Computed values

| Crystal | Space group | Theory | Average first-shell bond length around the Au site [Å] |
|---|---|---|---|
| Ag5Au3 | P2/m, monoclinic | DFT-r2SCAN | 2.906 |